Compound	Symmetry	Method	Result
BSe	R-3m	r2SCAN+D4	interlayer slip barrier per unit area 1.52 meV/Å^2; interlayer sliding barrier (at the harder gap if there are two) 1.52 meV/Å^2
Sn3Te4	R-3m	r2SCAN+rVV10	interlayer slip barrier per unit area 1.78 meV/Å^2; interlayer sliding barrier (at the harder gap if there are two) 1.78 meV/Å^2
BiSe2	C2/m	rev-vdW-DF2	interlayer slip barrier per unit area 3.11 meV/Å^2
GaGe2Si15Te2	Cmc21	r2SCAN+D4	interlayer slip barrier per unit area 1.02 meV/Å^2
La4Ir2Te	R-3m	r2SCAN+D4	interlayer slip barrier per unit area 4.23 meV/Å^2; interlayer sliding barrier (at the harder gap if there are two) 4.23 meV/Å^2
CrO(PO4)	P4/n	r2SCAN+U+rVV10	interlayer slip barrier per unit area 19.35 meV/Å^2
rhombohedral Bi2Se3	R-3m	r2SCAN+rVV10	interlayer slip barrier per unit area 2.60 meV/Å^2
MgAsSe3	C2/m	r2SCAN+rVV10	interlayer slip barrier per unit area 1.59 meV/Å^2; interlayer sliding barrier (at the harder gap if there are two) 1.59 meV/Å^2
VS2	P-62c	r2SCAN+rVV10	interlayer slip barrier per unit area 0.13 meV/Å^2; interlayer sliding barrier (at the harder gap if there are two) 0.13 meV/Å^2
PdTeSe	P3m1	r2SCAN+rVV10	interlayer slip barrier per unit area 15.31 meV/Å^2; interlayer sliding barrier (at the harder gap if there are two) 15.31 meV/Å^2